Calculated properties

r2SCAN gives BaHf2N3 (P-3m1) a unit cell volume of 85.26 Å³ and a number of formula units Z of 1.
HSE06 predicts that MgBeTe2 (I-42d) has a volume of the unit cell (16 atoms) of 440.5 Å³.
PBEsol predicts that SnSiO4 (P-3m1) has a unit-cell volume of 264.8 Å³ and a number of atoms in the cell of 12.
HSE06 predicts that Ba4Sr2Te3S3 (Cm) has a cell volume V (24 atoms) of 869.2 Å³.
r2SCAN gives LaYO2Te (I4mm) a unit cell volume (10 atoms) of 208.0 Å³ and a volume per atom of 20.80 Å³.
LDA gives Mo3Se2S4 (P1) a cell volume V of 160.6 Å³, a number of formula units Z of 1 and a volume per atom of 17.84 Å³.
r2SCAN predicts that cubic ZnSe has a volume of the unit cell of 182.2 Å³, a number of formula units Z of 4 and a volume per atom of 22.77 Å³.
PET-OMAD-S (machine-learned potential) gives CdMgSTe (Pmm2) a unit cell volume of 113.1 Å³ and a number of atoms in the cell of 4.
PET-OMat-S (machine-learned potential) gives La4Mn3Co5Ge4 (R3m) a volume of the conventional unit cell (hexagonal axes, Z = 3) of 914.6 Å³ and a volume per atom of 19.05 Å³.
PBEsol predicts that wurtzite CdTe (P63mc) has a unit cell volume (4 atoms) of 135.5 Å³.
r2SCAN gives ZrNb2N (P4/nmm) a cell volume V (8 atoms) of 123.0 Å³.
HSE06 predicts that LaYSbAs (R3m) has a unit cell volume (hexagonal axes) of 353.9 Å³ and a number of atoms in the cell of 12.